Computed values

In2GeTe in I-42d; HSE06 hybrid DFT; computed least direct gap 0.50 eV
NaClO3 in P213; HSEsol; isotropic shear modulus 15.3 GPa; isotropic Young's modulus 38.8 GPa; isotropic Poisson's ratio 0.270; elastic constant C11 54.0 GPa; elastic constant C12 15.2 GPa; elastic constant C13 15.2 GPa [experiment: shear modulus = 13.8 GPa (cubic, 298 K, Hill average of single-crystal constants, ultrasonic pulse), Poisson's ratio = 0.271 (cubic, 298 K, Hill average of single-crystal constants, ultrasonic pulse), C11 = 48.9 GPa (single crystal, 299 K), C12 = 14.1 GPa (single crystal, 293 K, ultrasonic)]
Nb3W2Mo in P4mm; HSE12+SOC; computed band gap 0.00 eV
C16H10I2O2 in C2/c; r2SCAN+rVV10; electron mass (along b) 0.74 m_e; electron mass (at 3° from c) 1.5 m_e; electron mass (at 3° from the normal to the bc plane) 26 m_e
BaCa3(CO3)4 in R32; r2SCAN meta-GGA; mean Bader basin volume (Ba) 24.3 Å³; mean Bader basin volume (Ca) 12.2 Å³; mean Bader basin volume (C) 3.3 Å³; mean Bader basin volume (O) 16.3 Å³
Ba8Pd4Pt in R-3m; r2SCAN meta-GGA; formation energy -0.53 eV per atom
BaNbF7 in P21/m; r2SCAN meta-GGA; isochoric specific heat at 298 K 0.514 J/(g K)
Sc2Ni3 in Immm; r2SCAN meta-GGA; reflectance (450 nm) 55 %; reflectance (550 nm) 56 %; reflectance (633 nm) 59 %; reflectance (650 nm) 59 %
Fe2B7 in Pbam, (110) surface, ending in Fe2B2 over Fe2B2 and B and, on the other side, ending in FeB3 over 4 B; r2SCAN meta-GGA; mean surface energy 3.02 J/m²; mean tensile surface stress averaged over directions 4.2 N/m
ordered Hg0.25Zn0.75S in Pmn21; r2SCAN meta-GGA; bulk modulus 73 GPa
HgSbAs in R3m; r2SCAN+rVV10; mean Bader charge (Hg) -0.02 e; mean Bader charge (Sb) 0.37 e; mean Bader charge (As) -0.34 e
AcPtGeO6 in P312; HSE06 hybrid DFT; computed band gap 0.90 eV